Simulation summary

With r2SCAN, we obtain for La₂Pd₃PtAl₄ [No. 115] an energy above hull (E_hull) of 25 meV/atom, an atomisation energy per atom of 4.98 eV/atom, a density of states at the Fermi energy of 0.73 per eV per atom, a Sommerfeld constant without mass enhancement of 17.2 mJ/(mol K²), a ρ_calc of 7.60 g/cm³ and a formation enthalpy with spin-orbit coupling of -0.952 eV/atom.

Calculations on BaInGe [P63/mmc] with r2SCAN yield an energy above hull (E_hull) of 19 meV/atom, an atomisation energy per atom of 3.40 eV/atom, a density of states at the Fermi energy of 0.45 per eV per atom, a Sommerfeld constant without mass enhancement of 3.18 mJ/(mol K²) and a ρ_calc of 5.70 g/cm³.

With r2SCAN, we obtain for Ti₇As₂S₂ [No. 44] an energy above hull (E_hull) of 68 meV/atom, an atomisation energy per atom of 5.11 eV/atom, a density of states at the Fermi energy of 0.54 per eV per atom, a Sommerfeld constant without mass enhancement of 14.0 mJ/(mol K²) and a ρ_calc of 5.41 g/cm³.

With r2SCAN+rVV10, we obtain for La₃Te [No. 62] an energy above hull (E_hull) of 26 meV/atom, an atomisation energy per atom of 4.70 eV/atom, a density of states at the Fermi energy of 1.15 per eV per atom, a Sommerfeld constant without mass enhancement of 10.88 mJ/(mol K²), a ρ_calc of 6.73 g/cm³ and a formation enthalpy with spin-orbit coupling of -0.898 eV/atom.

Calculations on Ca4AgIn3 [P4/mmm] with r2SCAN yield an energy above hull (E_hull) of 16 meV/atom, an atomisation energy per atom of 2.80 eV/atom, a density of states at the Fermi energy of 0.48 per eV per atom, a Sommerfeld constant without mass enhancement of 9.12 mJ/(mol K²) and a ρ_calc of 4.63 g/cm³.

Calculations on ScTiSb [I4/mmm] with r2SCAN yield an energy above hull (E_hull) of 10 meV/atom, an atomisation energy per atom of 4.56 eV/atom, a density of states at the Fermi energy of 0.67 per eV per atom, a Sommerfeld constant without mass enhancement of 4.77 mJ/(mol K²), a ρ_calc of 5.59 g/cm³ and a formation enthalpy with spin-orbit coupling of -0.803 eV/atom.

Calculations on HfTiZnN [Cmcm] with r2SCAN yield an energy above hull (E_hull) of 0.0 meV/atom, an atomisation energy per atom of 5.51 eV/atom, a density of states at the Fermi energy of 0.44 per eV per atom, a Sommerfeld constant without mass enhancement of 4.16 mJ/(mol K²), a ρ_calc of 9.30 g/cm³ and a formation enthalpy with spin-orbit coupling of -1.179 eV/atom.

With r2SCAN, we obtain for SrAg₃Al₂ [No. 62] an energy above hull (E_hull) of 1 meV/atom, an atomisation energy per atom of 3.21 eV/atom, a density of states at the Fermi energy of 0.43 per eV per atom, a Sommerfeld constant without mass enhancement of 6.12 mJ/(mol K²) and a ρ_calc of 5.99 g/cm³.